Simulation summary

According to r2SCAN, Ba2Al2Ge2P (space group C2/m) has a nearest neighbours (Al–P) of 2.36 Å, a nearest neighbours (Al–Ge) of 2.59 Å and a nearest neighbours (Ba–P) of 3.12 Å.
At the r2SCAN level, Y3Rh2Sn3 (space group P-62m) shows a nearest neighbours (Rh–Sn) of 2.87 Å and a nearest neighbours (Y–Rh) of 2.94 Å.
According to r2SCAN+SOC, CaCu2Zn3 (space group P6/mmm) has a density of states within about 0.4 eV of the Fermi level of 0.422 states/eV per atom.
At the r2SCAN level, BiGaWO6 (space group P-31c) shows a bulk modulus of 151 GPa.
According to vdW-DF3-opt2, W at the Ta position in Ta2CoAl3 (space group R-3m) (1 in 8) has a substitution energy of 0.36 eV.
At the r2SCAN+rVV10 level, ZnAl2S4 (100) (Fd-3m) deposited on Bi12GeO20 (100) (I23) shows a shortest distance across of 1.76 Å.
At the HSE06 with spin–orbit coupling level, holes in TiTeSe4 (space group Imma) shows a highest power factor over relaxation time (300 K) of 4.9 ×10¹⁰ W/(m K² s), a highest power factor over relaxation time (600 K) of 15 ×10¹⁰ W/(m K² s) and a highest power factor over relaxation time (900 K) of 26 ×10¹⁰ W/(m K² s).
At the HSE06 level, the complex formed by B on the N site and Mg at the B position in hexagonal BN (remark: B_N–Mg_B(-3) has rearranged away from the named sites; B_N–Mg_B(-3) may not be converged) shows a binding energy (positive if they attract) (Fermi level at the conduction band's bottom) of 0.10 eV.
At the r2SCAN level, BaAuAl2 (space group R-3m) shows a magnetisation of 0.092 T and a spin polarisation at Fermi level of -8 %.
At the r2SCAN with HSE06 band edges level, La on Sr's site in SrMgSbF (space group P4/nmm) (in the growth that favours it most) (remark: further charges may be stable) shows a formation energy with Fermi level in mid gap of 0.16 eV.
According to r2SCAN, ScRhAl (space group Imma) has a reflectance (450 nm) of 49 %, a reflectance (550 nm) of 49 %, a reflectance (633 nm) of 55 % and a reflectance (650 nm) of 55 %.
At the r2SCAN level, YAg3Ga3 (space group P2_1/m) shows a unscreened plasma energy of free electrons of 3.79 eV, a least unscreened plasma energy over polarisations of 2.92 eV, a lowest plasmon of 12.76 eV, a plasmonic quality −ε1/ε2 at 633 nm of 0.20, a sunlight absorbed by an opaque piece of 34 % and a daylight through a 10 nm film of 16 %.
At the HSE06 level, the complex formed by Sc at the Hf position and Ti at the Hf position in monoclinic HfO2 shows a net spin moment (charge +2) of 3 μB, a net spin moment (charge 0) of 1 μB, a net spin moment (charge -1) of 0 μB, a net spin moment (charge -2) of 1 μB and a net spin moment (charge -3) of 2 μB.
According to r2SCAN, La2GeO4(CO3) (space group P-1) (at 300 K) has a median free path (heat carriers) of 16 nm, a median speed (heat carriers) of 2.4 km/s and a median lifetime (heat carriers) of 6.0 ps.
At the HSE06 level, L12 PtCo3 shows a formation energy of -0.39 eV/atom.
According to r2SCAN, a dilute Mg impurity in FeSi2 (space group P4/mmm) (remark: it replaces Si; with a chemical potential of -0.09 eV for the replaced atom) has a heat of solution from its element of 0.62 eV.
At the r2SCAN level, the (210) surface of Zn2SiO4-III (space group Pnma) (ending in O over Zn and O) shows an outer atoms move out from slab middle (O) of 0.01 Å.
At the HSE06 level, NbOsSb (space group Pnma) shows a theoretical band gap of 0.00 eV.
According to r2SCAN+rVV10, Tl2Sc2PaS6 (space group C2/m) has an energy above hull of 42 meV/atom, a cohesive energy of 5.15 eV/atom, a density of 5.33 g/cm³ and a formation energy with spin-orbit coupling of -1.626 eV/atom.
According to r2SCAN, double perovskite Sr2GdNbO6 (remark: without LO-TO splitting) has a highest zone-center phonon frequency of 770 cm-1.
At the PBEsol level, Cr2ZrTi2CP4 (space group Imm2) shows a volume of 13.8 Å³/atom.
According to r2SCAN, a dilute As impurity in ThRu2Si2 (space group I4/mmm) (remark: it replaces Si; with a chemical potential of -1.94 eV for the replaced atom) has a heat of solution from its element of -1.74 eV.
According to r2SCAN, a random solid solution of Co0.25Fe0.75Si (space group P2_13) has a volume of 10.8 Å³/atom.
At the r2SCAN level, Ga4AsP3 (space group P-43m) shows a shear modulus of 55.2 GPa, a Young's modulus of 136 GPa, a Poisson ratio of 0.23, a density of 4.45 g/cm³, a hydrostatic bulk modulus of 83.6 GPa and a universal anisotropy index of 0.42.